Simulation summary

[r2SCAN] VAs [No. 63] (remark: The state that began with all its spins parallel has lost its moments, and lies 173 meV per spin above this order in r2SCAN, which is far more than parallel spins do in the model. So its spins don't follow the model, and none of these values can be relied on): Néel temperature = 510 K, magnetic ordering temperature in the mean-field approximation = 684 K, magnon energy bandwidth = 361 meV
[r2SCAN+rVV10] AuTe2F [Cm]: interband absorption onset energy = 0.69 eV, solar absorptance at zero transmittance = 57 %, VLT (10 nm film) = 30 %, hyperbolic bandwidth = 0.00 eV, mean imaginary dielectric constant ε₂ due to interband transitions at wavelengths of 800 to 2500 nm = 9.0
[r2SCAN+U] ScMoO4 [Pbcn]: minimum molybdenum–oxygen bond distance d_min = 1.90 Å, minimum scandium–oxygen bond distance d_min = 2.11 Å
[r2SCAN+rVV10] Tl2DyBiSe4 [No. 10]: density of states effective mass for electrons = 0.29 m₀, N_c at 300 K = 3.8e+18 per cm³, CB1–CB2 separation = 0.44 eV, hole effective mass = 0.37 m₀, effective hole mass for density of states calculations = 0.37 m₀, effective density of states at the valence band edge at 300 K = 5.7e+18 per cm³
[r2SCAN] SrRhZn [No. 129]: volume = 24 A^3/atom
[r2SCAN] La3Hf [I4/mmm]: PDOS(E_F) of hafnium 5d orbitals per eV per atom of Hf = 1.53, PDOS(E_F) of lanthanum 5d orbitals per eV per atom of La = 0.82, PDOS(E_F) of lanthanum 4f orbitals per eV per atom of La = 0.13
[r2SCAN] Li5Cd2N3 [No. 166]: computed VBM–CBM gap = 0.3 eV
[r2SCAN] Sr2Pd3GaSi4 [No. 115]: PDOS(E_F) of strontium 4d orbitals per eV per atom of Sr = 0.33, PDOS(E_F) of palladium 4d orbitals per eV per atom of Pd = 0.20, PDOS(E_F) of gallium 4s orbitals per eV per atom of Ga = 0.053, PDOS(E_F) of gallium 4p orbitals per eV per atom of Ga = 0.14, PDOS(E_F) of silicon 3p orbitals per eV per atom of Si = 0.39
[r2SCAN + spin-orbit coupling] Co2HfGa [P4/mmm]: anisotropy constant K = 2.19 MJ/m³, MCA energy = 0.37 meV per magnetic atom, anisotropy field = 25 T, magnetic hardness parameter = 7.40, theoretical maximum energy product = 10 kJ/m³, spin contribution to the magnetization = 0.22 T; vs measured: Co2HfGa (Heusler): saturation moment per atom 0.15 μB
[PBEsol+DMFT] Ti4IrZn3 [P4/mmm], on the lattice of Sc4IrZn3: computed VBM–CBM gap = 0.0 eV
[r2SCAN + spin-orbit coupling] BaAg2O4 [No. 88] (remark: The undoped crystal's own electrons and holes change the coefficient by 10 μV/K or more up to 10¹⁹ per cm³ at 900 K, and the second set's often at heavier doping and lower temperature too. Those values hang on the gap, and on giving electrons and holes the same relaxation time. r2SCAN usually makes a gap too narrow; The holes are so heavy that they may hop rather than move in bands, which the calculation assumes): relaxation-time-normalized electrical conductivity of the undoped crystal parallel to the a axis at 600 K = 4.1e-05 ×10¹⁸ per Ω m s, relaxation-time-normalized electrical conductivity of the undoped crystal parallel to the a axis at 900 K = 0.0039 ×10¹⁸ per Ω m s, σ_cc/τ at zero doping and T = 600 K = 6.9e-05 ×10¹⁸ per Ω m s, σ_cc/τ at zero doping and T = 900 K = 0.0064 ×10¹⁸ per Ω m s
[r2SCAN+rVV10] titanium niobium scandium zirconium oxide glass (Nb/(Ti+Nb+Sc+Zr) = 0.23, Sc/(Ti+Nb+Sc+Zr) = 0.1, Zr/(Ti+Nb+Sc+Zr) = 0.05) (remark: a learned potential made the glass): material density = 4.26 g/cm³
[PET-OMAD-S (machine-learned potential)] ZrAg2In [No. 99]: E_f = -0.1 eV atom⁻¹
[r2SCAN] K2CoO3 [No. 11]: computed VBM–CBM gap = 1.3 eV
[r2SCAN+U] Mn3Sn(PO4)4 [No. 6]: D_calc = 3.84 g/cm³, energy relative to competing phases = 30 meV per atom
[r2SCAN] Ba3Pd2Zn9 [Immm]: interband part of Im ε(ω) at a photon energy of 3 eV = 6.8, interband part of Im ε(ω) at a photon energy of 5 eV = 4.1